First-principles data

1. hexagonal Hf₆GaSb₂ (P-62m, no. 189): DFT (r2SCAN) unit cell volume (9 atoms) 189.8 Å³, volume per atom 21.09 Å³